First-principles data

tetragonal barium strontium hafnium oxide (Ba2SrHf2O7) in I4/mmm
functional: r2SCAN
electronic permittivity: 4.07
ionic permittivity: 72.4
refractive index: 2.02
birefringence: 0.013
reflectance below the gap: 0.114
electronic polarisability: 22.5 Å³ per formula unit

rhombohedral AsTe3 in R-3m
functional: r2SCAN+rVV10
colour CIELAB (L*): 98
colour CIELAB (a*): 0.00
colour CIELAB (b*): 1
colour CIELAB (C*): 1